DFT results

Within r²SCAN, NdB₆ (space group Pm3̄m, cubic) is found to have a conventional cell volume (7 atoms) of 70.35 Å³.
Sc₂O₃ (space group Immm, orthorhombic) was studied in HSE, where its conventional cell volume equals 125.0 Å³ and its number of formula units Z equals 2.
Ba₂Au₃InSn₄ (space group P4̄m2, tetragonal) was studied in r²SCAN, where its conventional cell volume equals 270.5 Å³ and its number of formula units Z equals 1.
Within r²SCAN, Ag₄WO₄ (space group F4̄3m, cubic) is found to have a conventional cell volume of 711.0 Å³ and a number of formula units Z of 4.
Within GGA-PBEsol, In₂PSb (space group R3m, rhombohedral) is found to have a conventional cell volume (hexagonal axes) of 357.0 Å³, a number of atoms in the cell of 12 and a volume per atom of 29.75 Å³.
Within r²SCAN, Ni₄GeSi₃ (space group Pm, monoclinic) is found to have a conventional cell volume (8 atoms) of 98.00 Å³.
Within SevenNet-l3i5 (machine-learned potential), RhCuTe₄ (space group P2/m, monoclinic) is found to have a conventional cell volume (6 atoms) of 151.2 Å³.
Y₂Pt₃Si (space group R3̄m, rhombohedral) was studied in optB88-vdW, where its conventional cell volume (hexagonal axes) equals 329.5 Å³, its number of atoms in the cell equals 18 and its volume per atom equals 18.30 Å³.
CdSiN₂ (space group I4̄m2, tetragonal) was studied in LAK, where its conventional cell volume (8 atoms) equals 160.2 Å³.
SnGeSe₂ (space group Cmc2₁, orthorhombic) was studied in r²SCAN, where its conventional cell volume equals 417.5 Å³ and its number of formula units Z equals 4.
SnGe₅N₈ (space group Pm, monoclinic) was studied in PET-OMAD-S (machine-learned potential), where its conventional cell volume (14 atoms) equals 181.8 Å³.
Within r²SCAN, Mn₅As (space group Cmmm, orthorhombic) (remark: doubtful: it relaxed to a cell whose proportions differ from the given one's by over 8%) is found to have a conventional cell volume of 184.9 Å³ and a number of formula units Z of 2.
YNiAs (space group P6̄m2, hexagonal) was studied in HISS, where its conventional cell volume (3 atoms) equals 53.87 Å³.
Within r2SCAN+rVV10, LaNi₁₂B₆ (space group Cmc2₁, orthorhombic) is found to have a conventional cell volume of 765.3 Å³ and a number of formula units Z of 4.
NaBaSnTaO₆ (space group P4/nmm, tetragonal) was studied in r²SCAN, where its conventional cell volume (Z = 8) equals 1058 Å³.
Tl3Mg2Nb3O14 (space group R-3m) was studied in r²SCAN, where its conventional cell volume (hexagonal axes, Z = 3) equals 827.6 Å³.
Bi₂O₂Se (space group I4/mmm, tetragonal) was studied in GGA-PBEsol, where its conventional cell volume (10 atoms) equals 182.3 Å³.
cubic SrSnO3 (space group Pm-3m) was studied in MACE-MPA-0+D3(BJ) (machine-learned potential), where its conventional cell volume equals 68.08 Å³ and its number of atoms in the cell equals 5.
Within MACE-MPA-0+D3(BJ) (machine-learned potential), BeHg3SeTe3 (space group Amm2) is found to have a conventional cell volume (16 atoms) of 482.0 Å³.
RhNiSb (space group P4/nmm) was studied in r2SCAN+rVV10, where its conventional cell volume equals 90.64 Å³ and its number of atoms in the cell equals 6.
Ac3Rh2 (space group R-3c) was studied in r²SCAN, where its conventional cell volume (hexagonal axes, 30 atoms) equals 988.8 Å³.
Within GGA-PBEsol, TaTi₃Si₄C₈ (space group R3m, rhombohedral) is found to have a conventional cell volume (hexagonal axes) of 563.2 Å³, a number of formula units Z of 3 and a volume per atom of 11.73 Å³.
Within HSE, hexagonal La₂O₃ is found to have a conventional cell volume of 81.70 Å³ and a number of formula units Z of 1.
Li2NbAsO6 (space group R-3) was studied in GGA-PBEsol, where its conventional cell volume (hexagonal axes, 30 atoms) equals 287.4 Å³ and its volume per atom equals 9.581 Å³.
Within r²SCAN, Pt₄ZnGa₄Si₃ (space group P4̄2m, tetragonal) is found to have a conventional cell volume of 200.8 Å³ and a number of formula units Z of 1.
Within r2SCANh, TlGa25SbAs25 (space group P1) is found to have a conventional cell volume of 1198 Å³, a number of atoms in the cell of 52 and a volume per atom of 23.04 Å³.
Within GGA-PBEsol, TaNb₄ (space group I4/mmm, tetragonal) is found to have a conventional cell volume of 175.5 Å³ and a number of formula units Z of 2.
Within r²SCAN, RuCo₅Ni (space group R3m, rhombohedral) is found to have a conventional cell volume (hexagonal axes, Z = 3) of 238.6 Å³.
Within GGA-PBE, Na₃Ag₂F₅ (space group Immm, orthorhombic) is found to have a conventional cell volume (20 atoms) of 285.7 Å³.
Within r²SCAN, Cs₂Ca₂AsBi (space group P4mm, tetragonal) is found to have a conventional cell volume (6 atoms) of 248.4 Å³.
ScFeGe (space group P6̄2m, hexagonal) was studied in SevenNet-0 (machine-learned potential), where its conventional cell volume equals 143.9 Å³ and its number of formula units Z equals 3.
WRu₂Pt₄ (space group C2/m, monoclinic) was studied in r²SCAN, where its conventional cell volume equals 207.1 Å³, its number of formula units Z equals 2 and its volume per atom equals 14.79 Å³.